Calculated properties

DFT-r2SCAN run on wurtzite LaN (space group P63mc) finished: density = 5.79 g/cm³, energy above competing phases = 26 meV/atom, cohesive energy = 5.86 eV/atom [measured: LaN (Fm-3m): density = 6.73 g/cm³, cohesive energy = 1205 kJ/mol (heats of formation)]
r²SCAN+rVV10 run on amorphous hafnium aluminum oxynitride (Hf0.51Al0.49O1.411N0.23) (remark: a learned potential made the glass) finished: density = 7.09 g/cm³
r²SCAN+rVV10 run on amorphous Si0.5Ti0.25La0.16Sr0.09O1.83 (remark: a learned potential made the glass) finished: density = 3.66 g/cm³
DFT-r2SCAN run on LiAgAlGaS4 (space group I-4) finished: density = 3.445 g/cm³, mean distance to the nearest neighbour = 2.327 Å, lattice constant a = 5.262 Å, lattice constant c = 11.83 Å, mean distance from Al to its 4 nearest neighbours = 2.273 Å, mean distance from Ga to its 4 nearest neighbours = 2.299 Å
DFT-r2SCAN run on CoTi2WN5 (space group Cmc21) finished: density = 6.99 g/cm³, cohesive energy = 6.03 eV/atom
DFT-r2SCAN run on Al2RhFe (space group P4/mmm) finished: density = 6.85 g/cm³, energy above competing phases = 45 meV/atom, cohesive energy = 4.98 eV/atom, states at Fermi level = 0.40 per eV per atom
DFT-r2SCAN run on Ti3O (space group Cmcm) finished: density = 4.585 g/cm³, mean distance to the nearest neighbour = 2.008 Å, lattice constant a = 2.831 Å, lattice constant b = 10.20 Å, lattice constant c = 8.007 Å, mean distance from the O site to its 9 nearest neighbours = 2.527 Å
DFT-PBEsol run on Al72AgLa23 (space group P-6m2) finished: density = 4.22 g/cm³, energy above competing phases = 28 meV/atom, states at Fermi level = 0.37 per eV per atom